Simulation summary

Q: What does r2SCAN give for Sc2CoNiIn4 (Amm2)?
A: The energy above hull is 75 meV/atom, the cohesive energy is 3.72 eV/atom, the states at Fermi level is 0.63 per eV per atom, the unenhanced Sommerfeld coefficient is 11.84 mJ/(mol K²) and the density is 7.28 g/cm³.

Task: estimate the r2SCAN result for La₂Pd₂SbP (P-6m2).
Answer: energy above hull 48 meV/atom, cohesive energy 4.97 eV/atom, states at Fermi level 0.28 per eV per atom, unenhanced Sommerfeld coefficient 3.96 mJ/(mol K²), density 7.59 g/cm³ and formation energy with spin-orbit coupling -1.305 eV/atom

Task: estimate the r2SCAN result for Ti₂AlB₆ (P6/mmm).
Answer: energy above hull 41 meV/atom, cohesive energy 6.29 eV/atom, states at Fermi level 0.16 per eV per atom, unenhanced Sommerfeld coefficient 3.51 mJ/(mol K²) and density 4.07 g/cm³

Task: estimate the r2SCAN+rVV10 result for Sn₄TeSeS₂ (P2/m).
Answer: energy above hull 79 meV/atom, cohesive energy 3.52 eV/atom, states at Fermi level 0.02 per eV per atom, unenhanced Sommerfeld coefficient 0.40 mJ/(mol K²), density 5.82 g/cm³ and formation energy with spin-orbit coupling -0.361 eV/atom

Q: What does r2SCAN give for K2Pd2PaS4 (C2/m)?
A: The energy above hull is 45 meV/atom, the cohesive energy is 4.45 eV/atom, the states at Fermi level is 0.18 per eV per atom, the unenhanced Sommerfeld coefficient is 3.78 mJ/(mol K²), the density is 5.23 g/cm³ and the formation energy with spin-orbit coupling is -1.327 eV/atom.

Q: What does r2SCAN give for Ca2PtGa6 (P-3m1)?
A: The energy above hull is 63 meV/atom, the cohesive energy is 3.56 eV/atom, the states at Fermi level is 0.39 per eV per atom, the unenhanced Sommerfeld coefficient is 8.28 mJ/(mol K²), the density is 6.78 g/cm³ and the formation energy with spin-orbit coupling is -0.567 eV/atom.

Task: estimate the r2SCAN result for Pd₂Al₁₃ (P-1).
Answer: energy above hull 56 meV/atom, cohesive energy 3.87 eV/atom, states at Fermi level 0.33 per eV per atom, unenhanced Sommerfeld coefficient 11.9 mJ/(mol K²) and density 4.02 g/cm³

Q: What does r2SCAN give for VCo2Ir (P4/mmm)?
A: The energy above hull is 79 meV/atom, the cohesive energy is 5.54 eV/atom, the states at Fermi level is 0.64 per eV per atom, the unenhanced Sommerfeld coefficient is 6.04 mJ/(mol K²), the density is 12.45 g/cm³ and the formation energy with spin-orbit coupling is -0.225 eV/atom.

Q: What does r2SCAN give for Pd₃Au₂In₄ (C2/m)?
A: The energy above hull is 66 meV/atom, the cohesive energy is 3.58 eV/atom, the states at Fermi level is 0.28 per eV per atom, the unenhanced Sommerfeld coefficient is 6.03 mJ/(mol K²), the density is 11.56 g/cm³ and the formation energy with spin-orbit coupling is -0.391 eV/atom.

Task: estimate the r2SCAN result for Ti₃CN₂ (Immm).
Answer: energy above hull 0.0 meV/atom, cohesive energy 6.86 eV/atom, states at Fermi level 0.36 per eV per atom, unenhanced Sommerfeld coefficient 5.04 mJ/(mol K²) and density 5.25 g/cm³

Task: estimate the r2SCAN result for Ca3In2Sn (Cmmm).
Answer: energy above hull 64 meV/atom, cohesive energy 3.00 eV/atom, states at Fermi level 0.26 per eV per atom, unenhanced Sommerfeld coefficient 3.72 mJ/(mol K²), density 4.58 g/cm³ and formation energy with spin-orbit coupling -0.620 eV/atom

Q: What does r2SCAN give for TiGaAl (I4₁/amd)?
A: The energy above hull is 0.0 meV/atom, the cohesive energy is 4.19 eV/atom, the states at Fermi level is 0.33 per eV per atom, the unenhanced Sommerfeld coefficient is 2.34 mJ/(mol K²) and the density is 5.14 g/cm³.

Q: What does r2SCAN give for PrPt₄B (P6/mmm) (remark: 4f levels left out)?
A: The energy above hull is 3 meV/atom, the states at Fermi level is 0.28 per eV per atom, the unenhanced Sommerfeld coefficient is 4.02 mJ/(mol K²), the density is 15.55 g/cm³ and the formation energy with spin-orbit coupling is -0.810 eV/atom.

Q: What does r2SCAN give for Y₃Ga₁₂Al (P4/mmm)?
A: The energy above hull is 85 meV/atom, the cohesive energy is 3.49 eV/atom, the states at Fermi level is 0.33 per eV per atom, the unenhanced Sommerfeld coefficient is 12.5 mJ/(mol K²) and the density is 6.26 g/cm³.

Q: What does r2SCAN give for Ni₂HfSb (P6₃/mmc)?
A: The energy above hull is 50 meV/atom, the cohesive energy is 5.09 eV/atom, the states at Fermi level is 0.66 per eV per atom, the unenhanced Sommerfeld coefficient is 6.24 mJ/(mol K²), the density is 11.15 g/cm³ and the formation energy with spin-orbit coupling is -0.537 eV/atom.

Q: What does r2SCAN give for La₂ZrZn (P4mm)?
A: The energy above hull is 106 meV/atom, the cohesive energy is 3.83 eV/atom, the states at Fermi level is 0.90 per eV per atom, the unenhanced Sommerfeld coefficient is 8.44 mJ/(mol K²) and the density is 6.64 g/cm³.

Q: What does r2SCAN give for LaAu₄In₃ (R-3m)?
A: The energy above hull is 63 meV/atom, the cohesive energy is 3.60 eV/atom, the states at Fermi level is 0.41 per eV per atom, the unenhanced Sommerfeld coefficient is 7.68 mJ/(mol K²), the density is 11.75 g/cm³ and the formation energy with spin-orbit coupling is -0.494 eV/atom.

Q: What does r2SCAN give for Mn₂CoNi₂PtAl₂ (P-4m2)?
A: The energy above hull is 6 meV/atom, the cohesive energy is 4.77 eV/atom, the states at Fermi level is 0.26 per eV per atom, the unenhanced Sommerfeld coefficient is 4.88 mJ/(mol K²), the density is 8.78 g/cm³ and the formation energy with spin-orbit coupling is -0.598 eV/atom.

Q: What does r2SCAN+rVV10 give for CaLa₂Sb₂ (P4/mbm)?
A: The energy above hull is 0.0 meV/atom, the cohesive energy is 4.52 eV/atom, the states at Fermi level is 0.30 per eV per atom, the unenhanced Sommerfeld coefficient is 3.55 mJ/(mol K²), the density is 5.79 g/cm³ and the formation energy with spin-orbit coupling is -1.274 eV/atom.

Q: What does r2SCAN give for CaMg₅Zn₂ (Immm)?
A: The energy above hull is 13 meV/atom, the cohesive energy is 1.81 eV/atom, the states at Fermi level is 0.38 per eV per atom, the unenhanced Sommerfeld coefficient is 7.20 mJ/(mol K²) and the density is 2.72 g/cm³.

Task: estimate the r2SCAN result for Sc₆Ir₅Pd (Cmmm).
Answer: energy above hull 4 meV/atom, cohesive energy 6.41 eV/atom, states at Fermi level 0.33 per eV per atom, unenhanced Sommerfeld coefficient 9.2 mJ/(mol K²), density 11.04 g/cm³ and formation energy with spin-orbit coupling -1.070 eV/atom

Q: What does r2SCAN give for VMo₁₄Cr (P4/mmm)?
A: The energy above hull is 36 meV/atom, the cohesive energy is 5.43 eV/atom, the states at Fermi level is 0.48 per eV per atom, the unenhanced Sommerfeld coefficient is 18.1 mJ/(mol K²) and the density is 9.85 g/cm³.

Task: estimate the r2SCAN result for Cs₂Tl₃Bi (C2/c).
Answer: energy above hull 25 meV/atom, cohesive energy 1.93 eV/atom, states at Fermi level 0.38 per eV per atom, unenhanced Sommerfeld coefficient 5.34 mJ/(mol K²), density 6.71 g/cm³ and formation energy with spin-orbit coupling -0.317 eV/atom

Task: estimate the r2SCAN+rVV10 result for Y₅Sb₂ (C2/c).
Answer: energy above hull 69 meV/atom, cohesive energy 4.68 eV/atom, states at Fermi level 0.51 per eV per atom, unenhanced Sommerfeld coefficient 8.47 mJ/(mol K²), density 5.50 g/cm³ and formation energy with spin-orbit coupling -0.782 eV/atom